DFT results

Calculations on trigonal ZnNiFeScO5 (space group P3m1) with r2SCAN+U yield a D_calc of 5.09 g/cm3 and an energy above the convex hull of competing phases of 98 meV atom⁻¹.

Calculations on monoclinic Nb2SiO7 (space group P21) with r2SCAN+rVV10 yield a D_calc of 4.36 g/cm3, an energy above the convex hull of competing phases of 72 meV atom⁻¹ and an E_coh of 6.73 eV/atom.